antiperovskite Sr$_{3}$SnO (space group No. 221) by r2SCAN+rVV10 -> energy above hull (E$_{hull}$) 0.0 meV atom⁻¹, cohesive energy E$_{c}$ 4.17 eV/atom, density of states at the Fermi level 0.003 per eV per atom, Sommerfeld parameter γ from the bare DOS at E$_{F}$ 0.040 mJ/(mol K²), density 4.91 g/cm3, formation energy per atom including spin-orbit coupling -1.745 eV/atom; vs expt.: density = 4.78 g/cm³ (perovskite type)